First-principles data

crystal  space group  theory  remark  result
Sn3GeTe4  P2/c  PBEsol  -  unit cell volume 472.3 Å³; number of atoms in the cell 16
Mo3Sn  P63/mmc  PET-OMat-S (machine-learned potential)  -  unit cell volume (Z = 2) 137.9 Å³; volume per atom 17.23 Å³
TaW₂MoP₄  No. 38  r2SCAN  -  unit cell volume 236.1 Å³; number of atoms in the cell 16
Ti2(CN2)N2  P-3m1  r2SCAN+rVV10  -  unit cell volume (Z = 1) 72.87 Å³
PbSi₂CGe₂  No. 44  PBEsol  -  unit cell volume (12 atoms) 250.8 Å³
InAl₃As₄  No. 38  PET-OMat-S+D3(BJ) (machine-learned potential)  -  unit cell volume 385.5 Å³; number of formula units Z 2
BeCd₃Te₄  No. 215  r2SCAN  -  unit cell volume 253.5 Å³; number of atoms in the cell 8
Mn₂Al₃Ga₃  No. 21  HISS  doubtful  unit cell volume 259.3 Å³; number of formula units Z 2
Cd₄Sb₂S  No. 139  r2SCAN  -  unit cell volume (14 atoms) 389.1 Å³; volume per atom 27.79 Å³
LiSrP  P63/mmc  HSEsol  -  unit cell volume (6 atoms) 129.2 Å³
BaCdAgGe₂  No. 119  r2SCAN  -  unit cell volume (10 atoms) 239.5 Å³
Be₃HgTe₃S  No. 160  r2SCAN  -  unit cell volume (hexagonal axes, 24 atoms) 559.3 Å³
LiAgPb2F6  P21/c  r2SCAN  -  unit cell volume 291.8 Å³; number of atoms in the cell 20; volume per atom 14.59 Å³
HfPd₂In  No. 123  HSE12s  -  unit cell volume (4 atoms) 72.80 Å³; volume per atom 18.20 Å³
Al₅P₂As₂Sb  No. 160  LDA  -  unit cell volume (hexagonal axes) 680.1 Å³; number of formula units Z 3
RuNiAl₂  No. 4  PBEsol  -  unit cell volume (8 atoms) 103.7 Å³